Computed values

N1 Pa1 S1 [Pnma], C-on-N substitution (CN) | r2SCAN, against HSE06's band edges | acceptor PL peak energy 0.94 eV | classical capture barrier 0.66 eV